Formula & Symmetry & System & Functional & Result \\
\hline
Ca8MnGe & P4/nmm & wavelength: 555, thickness: 10 & r2SCAN meta-GGA & minimum ħω_p over polarizations 0.37 eV; ratio of the second-largest to the largest principal plasma energy 1; R(555 nm) 51 %; −ε$_{1}$/ε$_{2}$ at 555 nm 0.51; L* 77; CIELAB a* -4 \\
tetragonal ordered CaNdTe$_{0.5}$Se$_{1.5}$ & I4/mmm & - & r2SCAN meta-GGA & minimum ħω_p over polarizations 4.11 eV; ratio of the second-largest to the largest principal plasma energy 1; solar absorption efficiency of a flat surface 56 %; visible light transmission (VLT) at 10 nm film thickness 88 %; −ε$_{1}$/ε$_{2}$ at 633 nm 0.00; R(633 nm) 11 % \\
cubic BaTaO$_{3}$ & Pm-3m & - & r2SCAN meta-GGA & minimum ħω_p over polarizations 4.87 eV; ratio of the second-largest to the largest principal plasma energy 1; solar absorption efficiency of a flat surface 38 %; visible light transmission (VLT) at 10 nm film thickness 85 %; −ε$_{1}$/ε$_{2}$ at 633 nm 1.86; R(633 nm) 61 % \\